Computed values

Mg₂CuGaSe₄ (#39) by HSE -> formation energy -1.00 eV/atom
AgAlSe₂O₈ (#12) by GGA-PBEsol -> formation energy -1.10 eV/atom
KTi₆Nb₃Pb₃Sn₂ (#107) by r2SCAN+rVV10 -> formation energy -0.02 eV/atom
LaAuGa (#44) by r²SCAN -> formation energy -0.91 eV/atom
Ga₄SiAs₄ (#157) by r²SCAN -> formation energy -0.36 eV/atom
HfSb₂ (hafnium diantimonide) (#129) by vdW-DF-cx -> formation energy -0.39 eV/atom
Hf(CN₂)₂ (hafnium carbodiimide) (#60) by r²SCAN -> formation energy -0.63 eV/atom
CsCrS₂O₈ (#147) by r²SCAN -> formation energy -1.90 eV/atom
Tl₂AgCuBr₆ (#14) by r2SCAN+U+rVV10 -> formation energy -0.61 eV/atom
LiMnC (#70) by r²SCAN -> formation energy -0.02 eV/atom
YBi₇O₁₂ (#1) by r²SCAN -> formation energy -1.56 eV/atom
Sr₄AgTa₃O₁₂ (#14) by r²SCAN -> formation energy -2.99 eV/atom
wurtz-stannite Cu₂CdSiS₄ by r²SCAN -> formation energy -0.64 eV/atom
BaLuIn₂ (#123) by HSE -> formation energy -0.48 eV/atom
SrSiN₂ (#122) by r²SCAN -> formation energy -1.33 eV/atom
Sr3WO6 (C2/m) by GGA-PBEsol -> formation energy -2.82 eV/atom
WMoO₆ (#129) by r2SCAN+U -> formation energy -2.03 eV/atom
Ti₂Pt₄Cu₃ (#12) by r²SCAN -> formation energy -0.67 eV/atom
V10Ge6B (P-31m) by r²SCAN -> formation energy -0.47 eV/atom
In₂Ga₂As₃Sb (#156) by SCAN (remark: doubtful: it includes the strain energy of another functional's geometry) -> formation energy -0.23 eV/atom
Zr2BP (Cmcm) by PET-OMat-S (machine-learned potential) -> formation energy -0.93 eV/atom
Sc2ZrNiCu2Al3 (Amm2) by r²SCAN -> formation energy -0.56 eV/atom
Fe₂GeO₅ (#58) by r2SCAN+U -> formation energy -1.76 eV/atom
BaPt₂Cu₃ (#191) by HSE -> formation energy -0.34 eV/atom
CoP₂O₆ (cobalt(II) metaphosphate) (#162) by r2SCAN+rVV10 (remark: not the ground state) -> formation energy -2.00 eV/atom
YPuI4 (P2/m) by r2SCAN+rVV10 -> formation energy -1.40 eV/atom
Y₃Mg₃IrPt₂ (#189) by r²SCAN -> formation energy -0.91 eV/atom
SrMgSi₂O₆ (#15) by r²SCAN -> formation energy -3.06 eV/atom
CrRu₂Zn (#123) by GGA-PBEsol -> formation energy 0.02 eV/atom
Ir(HF2)F4 (C2/m) by r2SCAN+rVV10 -> formation energy -1.61 eV/atom
CaPt₂SiGe (#107) by GGA-PBEsol -> formation energy -0.85 eV/atom
B2 LuIr (Pm-3m) by revPBE -> formation energy -0.88 eV/atom; vs measured: formation enthalpy -171 kJ/mol (298 K, high temperature calorimetry)